Formula  Symmetry  Functional  Colour CIELAB (L*)  Colour CIELAB (a*)  Colour CIELAB (b*)  Colour CIELAB (C*)
NiIr2Pt  Pmm2  r2SCAN meta-GGA  89  1  1  2
Nb2PdPt9  P4/mmm  r2SCAN meta-GGA  84  1  1  2
Yb3InC  Pm-3m  r2SCAN meta-GGA  67  2  1  3
La3Ga4Si6  P-3m1  r2SCAN meta-GGA  75  2  -2  3
LiPrSn2  Cmcm  r2SCAN meta-GGA  77  2  2  3
Sr2YPt4Ge3  P-4m2  r2SCAN meta-GGA  73  -2  4  4
HfPdSb  Pnma  r2SCAN meta-GGA  74  1  2  2
Y2Pt4GaGe3  P-4m2  r2SCAN meta-GGA  73  4  6  8
Y3In  Pm-3m  r2SCAN meta-GGA  78  3  14  14
Sc3PtAg2  P4/mmm  r2SCAN meta-GGA  69  9  14  17
Cu4Zn3Ga  P4/mmm  r2SCAN meta-GGA  77  -2  -6  6
ZrPd4In3  P4/mmm  r2SCAN meta-GGA  75  -6  2  6
Ba2Mg3Al  R-3m  r2SCAN meta-GGA  81  0.00  7  7
Zr2IrZn  P21/m  r2SCAN meta-GGA  77  3  6  7
NbCo3Ga2  P4/mmm  r2SCAN meta-GGA  76  -3  4  5
LaAg4Al8  I4/mmm  r2SCAN meta-GGA  85  1  -1  1